Simulation summary

r²SCAN with HSE06 band edges run on fresnoite (Ba2TiSi2O8), Al_Ti center (remark: further charges may be stable) finished: transition level above valence band (+2/0) = 1.20 eV, transition level below conduction band (+2/0) = 4.65 eV, transition level above valence band (0/-1) = 2.34 eV, transition level below conduction band (0/-1) = 3.51 eV
hybrid DFT (HSE06) run on Mg2Si2AsP3 (C2), Nb on Si's site finished: transition level above valence band (+1/0) = 0.85 eV, transition level below conduction band (+1/0) = 1.08 eV, transition level above valence band (0/-1) = 1.85 eV, transition level below conduction band (0/-1) = 0.08 eV